Simulation summary

KBaCu3O6 (potassium barium copper oxide) (#63)
functional: r2SCAN+U
unit-cell volume (Z = 4): 719.4 Å³

KInTe2 (I4/mcm)
functional: HSE06
unit cell volume: 567.0 Å³
number of atoms in the cell: 16

InB6N7 (#42)
functional: GFN1-xTB (tight binding)
volume of the conventional unit cell (56 atoms): 575.0 Å³

Au4InSi (gold indium silicide) (#5)
functional: PBEsol
cell volume V: 217.9 Å³
number of formula units Z: 2

InYAl2N4 (Pmm2)
functional: PBE
cell volume: 104.1 Å³
number of atoms in the cell: 8

SnIrS4 (tin iridium sulfide) (#57)
functional: r2SCAN+rVV10
cell volume V (Z = 8): 1026 Å³

intermetallic MnCo3Ni (#160)
functional: MEAM (force field)
volume of the conventional unit cell (hexagonal axes, Z = 3): 168.7 Å³

RbAuS2 (P4/mbm)
functional: r2SCAN
unit cell volume (Z = 2): 214.6 Å³